- Cu3InY4 in R-3m: r2SCAN avg. Bader charge (Y) 1.50 e, avg. Bader charge (Cu) -1.50 e, avg. Bader charge (In) -1.52 e
- ZrTaMo in Imma: r2SCAN avg. Bader charge (Zr) 1.32 e, avg. Bader charge (Ta) -0.29 e, avg. Bader charge (Mo) -1.03 e
- SrMgF4 in P21: r2SCAN avg. Bader charge (Sr) 1.74 e, avg. Bader charge (Mg) 1.79 e, avg. Bader charge (F) -0.88 e
- CoGeZr4 in P4/mcc: r2SCAN avg. Bader charge (Zr) 0.84 e, avg. Bader charge (Co) -1.82 e, avg. Bader charge (Ge) -1.56 e